Simulation summary

r2SCAN+rVV10 shifted to the HSE06 gap run on Ba2 Se3 [C2/m, No. 12] finished: refractive index at 589 nm (along b) = 2.32, refractive index at 589 nm (at 30° from c) = 2.35, refractive index at 589 nm (at 40° from a) = 4.00
r2SCAN+rVV10 shifted to the HSE06 gap run on Ag2 Br8 Re1 Tl1 [P2/m, No. 10] finished: refractive index at 589 nm (along b) = 1.15, refractive index at 589 nm (at 30° from c) = 1.85, refractive index at 589 nm (at 36° from a) = 2.41
r2SCAN+U+rVV10 shifted to the HSE06 gap run on Br8 Mn2 Na1 Rb3 [P-3m1, No. 164] finished: refractive index at 589 nm (across c) = 1.71, refractive index at 589 nm (along c) = 1.75
r2SCAN+rVV10 shifted to the HSE06 gap run on C14H15NO2S [P-1, No. 2] finished: refractive index at 589 nm (at 48° from c) = 1.62, refractive index at 589 nm (at 25° from a) = 1.82, refractive index at 589 nm (at 34° from b) = 1.91
r2SCAN shifted to the HSE06 gap + SOC run on At1 Br1 Cd1 [P21/m, No. 11] finished: refractive index at 589 nm (at 12° from a) = 2.45, refractive index at 589 nm (at 15° from c) = 2.52, refractive index at 589 nm (along b) = 2.62
r2SCAN+rVV10 shifted to the HSE06 gap run on C12H32Cl2MgN4O6 [P-1] finished: refractive index at 589 nm (at 39° from b) = 1.54, refractive index at 589 nm (at 57° from b) = 1.60, refractive index at 589 nm (at 44° from c) = 1.66
r2SCAN+rVV10 shifted to the HSE06 gap run on K4 La3 Pu1 Te8 [R-3m, No. 166] finished: refractive index at 589 nm (across c) = 2.70, refractive index at 589 nm (along c) = 2.41
r2SCAN shifted to the HSE06 gap run on Ba3 Na1 Nb1 O6 [R-3c, No. 167] finished: refractive index at 589 nm (across c) = 2.03, refractive index at 589 nm (along c) = 2.02
r2SCAN shifted to the HSE06 gap run on Ag1 F6 Mg1 [P-1, No. 2] finished: refractive index at 589 nm (nearly perpendicular to the bc plane) = 2.05, refractive index at 589 nm (along b) = 2.17, refractive index at 589 nm (at 24° from c) = 2.30
r2SCAN+U shifted to the HSE06 gap run on Nb3V(PO4)6 [P1] finished: refractive index at 589 nm (at 55° from c) = 1.85, refractive index at 589 nm (at 44° from b) = 1.86, refractive index at 589 nm (at 10° from a) = 1.87
r2SCAN+rVV10 shifted to the HSE06 gap run on La2 O13 Te5 [P-1, No. 2] finished: refractive index at 589 nm (at 44° from c) = 2.06, refractive index at 589 nm (at 20° from b) = 2.09, refractive index at 589 nm (at 37° from a) = 2.15
r2SCAN+rVV10 shifted to the HSE06 gap run on KSnBr3 [Cmcm] finished: refractive index at 589 nm (along a) = 2.23, refractive index at 589 nm (along b) = 2.20, refractive index at 589 nm (along c) = 2.36